Computed values

Crystal & Space group & Functional & Result \\
\hline
Cr2Pt9Zn & P4/mmm & r²SCAN & unsigned on-site spin magnetic moment (Cr, w/ SOC) 3.10 μB \\
Na2LaIrO6 & P21/c & r²SCAN & unsigned on-site spin magnetic moment (Ir, w/ SOC) 0.64 μB \\
SnV2Br6 & C2/m & r2SCAN+U+rVV10 & unsigned on-site spin magnetic moment (V, w/ SOC) 2.59 μB \\
Tl2CuBr4 & P4/mmm & r2SCAN+U+rVV10 & unsigned on-site spin magnetic moment (Cu, w/ SOC) 0.44 μB \\